We ran DFT-r2SCAN on Hf8Tl3PbC4 [R-3m] and found that its B0 is 136 GPa.

When La4AgAl3 [P4/mmm] is calculated with DFT-r2SCAN, the 450 nm reflectance is 64 %, the 550 nm reflectance is 58 %, the 633 nm reflectance is 64 % and the 650 nm reflectance is 64 %.

We ran DFT-r2SCAN on InNbTeO5(TeO3) [Pca21] and found that its energy separation between the two highest valence bands is 0.35 eV.

We ran DFT-PBEsol on Pd7Pb [Fm-3m] (at 8 GPa) and found that its electronic density of states near the Fermi level (within about 0.2 eV) is 1.197 states/eV per atom.

We ran DFT-r2SCAN on IrPSe [Pbca] and found that its ratio of bulk to shear moduli (K/G) is 1.54, its longitudinal speed of sound is 5.69 km s⁻¹, its sound velocity vT (shear mode) is 3.36 km s⁻¹, its average speed of sound is 3.72 km s⁻¹, its characteristic Debye temperature Θ is 432 K and its minimum lattice thermal conductivity is 1.0 W/(m K).

We ran DFT-r2SCAN on Y2MnPt3Si4 [P-4m2] and found that its total magnon bandwidth W_mag is 109 meV.

We ran DFT-r2SCAN on Cs3Ir2H9 [P63/mmc] and found that its volume is 18.9 Å3/atom.

We ran DFT-HSE06 on the Si 2p3/2 core level of orthorhombic silicon diselenide and found that its binding energy EB (E_VBM = 0) is 100.28 eV.

We ran DFT-r2SCAN on Ba3Ga2SnSi [Imm2] and found that its N(EF) is 0.33 per eV per atom.

We ran r²SCAN+D4 on PNO [I212121] (+0.8% uniaxial strain along [100]) and found that its total (electronic + ionic) dielectric constant is 6.0.

When RbMgAgTe2 [I-4m2] is calculated with PBEsol on HSE06 bands + SOC, the directionally averaged electron mobility at 300 K is 203.1 cm² V⁻¹ s⁻¹, the μe,ab (300 K) is 207.3 cm² V⁻¹ s⁻¹ and the electron mobility along the c axis at 300 K is 194.4 cm² V⁻¹ s⁻¹.

We ran DFT-r2SCAN on PbYBi3Si3O13 [P63] (temperature: 300) and found that its r2SCAN Boltzmann-transport lattice thermal conductivity κl along the best-conducting direction at 300 K is 1.05 W/(m K), its lattice contribution to the thermal conductivity at 300 K (directional average, single isotope per element, r2SCAN + BTE) is 1.04 W/(m K), its four-phonon scattering fraction for heat-carrying modes at 300 K from the Boltzmann transport equation with r2SCAN is 19.2 %, its MFP below which phonons contribute 50% of κ_lat at 300 K (r²SCAN, BTE) is 13.4 nm, its lattice thermal conductivity along the a axis at 300 K from the Boltzmann transport equation with r2SCAN is 1.03 W/(m K) and its lattice contribution to the thermal conductivity along b at 300 K (Boltzmann transport, r2SCAN meta-GGA) is 1.03 W/(m K).

We ran r²SCAN + SOC on FrKNaBi [P-3m1] and found that its bandgap (r2SCAN, SOC included) is 0.00 eV.

When Mg3HgTe4 [P-43m] (at 4 GPa) is calculated with DFT-r2SCAN (remark: without LO-TO splitting), the top zone-centre optical mode is 297 cm^-1.

We ran DFT-r2SCAN on Au4GaSnSb2 [I4/mmm] and found that its unscreened Drude ħω_p is 8.27 eV, its lowest of the three principal unscreened plasma energies is 7.84 eV, its energy of the lowest plasmon mode is 10.15 eV, its Q_LSP (−ε′/ε″) at 633 nm is 0.94, its opaque-surface solar absorptance α_sol is 17 % and its luminous transmittance T_lum for a 10 nm thin film is 14 %.

When iron palladium (FePd) [Pmma] is calculated with DFT-r2SCAN, the volume is 13.8 Å3/atom.

We ran DFT-r2SCAN on Fe2AsSe3 [Pm] and found that its largest spin magnetic moment in an atom-centered sphere is 1.13 Bohr magnetons.

When Ag2GaAl [R3m] is calculated with DFT-r2SCAN, the unscreened Drude ħω_p is 7.89 eV, the lowest of the three principal unscreened plasma energies is 7.28 eV, the energy of the lowest plasmon mode is 11.35 eV, the Q_LSP (−ε′/ε″) at 633 nm is 0.83, the opaque-surface solar absorptance α_sol is 21 % and the luminous transmittance T_lum for a 10 nm thin film is 16 %.

When Hf2InP [P63/mmc] (+1.5% biaxial strain in the (0001) plane) is calculated with PET-OMAD-S (machine-learned potential), the energy relative to the unstrained structure is 4.010 meV per atom and the average in-plane stress (σxx + σyy)/2 (tensile > 0) is 2.031 GPa.

We ran DFT-r2SCAN on Sc6Cu5In [Cmmm] and found that its CIELAB lightness L* is 69, its CIELAB a* (+ red, − green) is 4, its colour coordinate b* is 3 and its C* value in CIELAB color space is 5.

We ran DFT-r2SCAN on zinc-blende cadmium sulfide (+4.5% shear strain between [110] and [001]) and found that its mean distance to the closest neighbouring atom is 2.543 angstrom, its minimum distance from S to its nearest neighbors is 2.543 angstrom and its largest S–ligand distance in the first coordination shell is 2.555 angstrom.

We ran DFT-r2SCAN on Sr3Ga3Ge2NbO14 [P321] (at 300 K) and found that its third-order force as a percentage of the second-order force for classical thermal displacements is 16, its 4ph percentage of the scattering rate of heat-carrying modes is 17 and its coherences' conductivity κC as a percentage of total lattice thermal conductivity is 29.

We ran HSE06 + SOC on holes in Ba3Ir2H12 [P-3m1] (remark: The holes are so heavy that they may hop rather than move in bands, which the calculation assumes) and found that its thermoelectric power at 300 K and a carrier density of 1e+18 cm⁻³ is 795 uV/K, its thermoelectric power at 300 K and a carrier density of 1e+19 cm⁻³ is 597 uV/K, its thermoelectric power at 300 K and a carrier density of 1e+20 cm⁻³ is 399 uV/K and its thermoelectric power at 300 K and a carrier density of 1e+21 cm⁻³ is 209 uV/K.

We ran DFT-HSE06 on GePo3O8 [Ia-3] and found that its total (electronic + ionic) dielectric constant is 23.0.

When Ba3BeN2O [P4/mmm] is calculated with DFT-r2SCAN, the volume is 20.7 Å3/atom.

When F-43m InP(110) on F-43m CuI(110) is calculated with DFT-HSE06 (remark: not checked against measurements), the valence band offset Ev(film) − Ev(substrate) is -0.33 eV and the conduction band offset Ec(film) − Ec(substrate) is -1.49 eV.

When YCo4B4 [P42/nmc] is calculated with DFT-r2SCAN, the mean Y on-site force constant is 177 N/m, the mean Co on-site force constant is 227 N/m and the mean B on-site force constant is 185 N/m.

When Cs2Rb2HgSb2 [R-3m] (+2% biaxial strain in the (0001) plane) is calculated with DFT-HSE06, the CBM effective mass is 0.27 m0.

We ran DFT-PBEsol on LiAg2Sb [I4/mmm] and found that its shear modulus is 21 GPa and its Young's modulus (Y) is 56 GPa.

When NiRuAs [F-43m] is calculated with DFT-r2SCAN, the Ni 3d PDOS per atom integrated over occupied states is 8.9, the occupied Ni 3d band center relative to the Fermi level is -1.96 eV, the Ru 4d PDOS per atom integrated over occupied states is 7.4, the occupied Ru 4d band center relative to the Fermi level is -2.47 eV, the As 4s PDOS per atom integrated over occupied states is 1.5 and the occupied As 4s band center relative to the Fermi level is -12.71 eV.

We ran MS2 on MoIrCo2 [Ama2] and found that its electronic density of states near the Fermi level (within about 0.4 eV) is 0.599 states/eV per atom, its spin polarisation in the vicinity of the Fermi level is 12.70 % and its maximum spin magnetic moment on a single atom is 1.193 Bohr magnetons.

When Be2Si2As3P [C2] is calculated with DFT-r2SCAN (remark: signs depend on the cell's orientation), the ionic Pockels tensor component r41^ion is -0.15 pm/V, the ionic Pockels tensor component r61^ion is 0.31 pm/V, the ionic Pockels tensor component r12^ion is 0.31 pm/V, the ionic Pockels tensor component r63^ion is -0.18 pm/V, the ionic Pockels tensor component r52^ion is -0.20 pm/V and the ionic Pockels tensor component r43^ion is -0.23 pm/V.